First-principles data

PET-OMAD-S (machine-learned potential) run on tetragonal RhPtAl2 [P4/mmm, no. 123] finished: lowest q = 0 optical phonon frequency ν_opt (minus sign if imaginary) = 108.2 cm-1
DFT-r2SCAN run on monoclinic Ca2LaSbO6 [P2_1/c, no. 14] finished: heat of formation = -2.9 eV/atom